At the PET-OMat-S (machine-learned potential) level, ZrTiPd2Si2 (space group P-4m2) shows a conventional cell volume of 107.3 Å³ and a number of formula units Z of 1.